First-principles data

formula & space group & method & result \\
\hline
cesium sodium yttrium chloride & Fm$\bar{3}$m, cubic & optB88-vdW & unit cell volume (40 atoms) 1219 Å³; volume per atom 30.47 Å³ \\
alpha-Sr2VO4 & I4/mmm & HSE06 & unit cell volume 185.4 Å³; number of formula units Z 2; volume per atom 13.24 Å³ \\
ordered Cd$_{0.75}$Hg$_{0.25}$S & R$\bar{3}$m, rhombohedral & PBEsol & unit cell volume (hexagonal axes) 478.7 Å³; number of atoms in the cell 24 \\
SrSn5Te6 & C2/m & r²SCAN & unit cell volume (24 atoms) 803.3 Å³ \\
Ga$_8$P$_7$As & R3m, rhombohedral & PBEsol & unit cell volume (hexagonal axes) 979.8 Å³; number of formula units Z 3 \\
NaGeAs & P3m1 & PET-OMat-S (machine-learned potential) & unit cell volume 73.49 Å³; number of formula units Z 1 \\
LiBiSe2 & R-3m & PBEsol & unit cell volume (hexagonal axes, Z = 3) 280.9 Å³; volume per atom 23.41 Å³ \\
ZrTeO$_5$ & C2/c, monoclinic & r²SCAN & unit cell volume (Z = 4) 352.8 Å³; volume per atom 12.60 Å³ \\
orthorhombic silicon disulfide & - & r²SCAN+rVV10 & unit cell volume 292.0 Å³; number of atoms in the cell 12 \\
Cr3Si-type Nb$_3$Sb & - & r²SCAN & unit cell volume (8 atoms) 147.3 Å³; volume per atom 18.41 Å³ \\
C$_6$H$_{12}$Cl$_2$HgN$_4$S$_3$ & P$\bar{1}$, triclinic & r²SCAN+rVV10 & unit cell volume (Z = 2) 659.7 Å³; volume per atom 11.78 Å³ \\
BaAl2SnO6 & I-42m & rigid-ion Morse (force field) & unit cell volume (Z = 2) 218.8 Å³ \\